Calculated properties

a film of half-Heusler NdPdBi(110) on cubic Si(111), coincidence cell 2 was studied in r2SCAN+rVV10 with HSE06 band edges (remark: 4f levels left out), where its E_v(film) - E_v(substrate) equals 0.735 eV and its E_c(film) - E_c(substrate) equals -0.167 eV.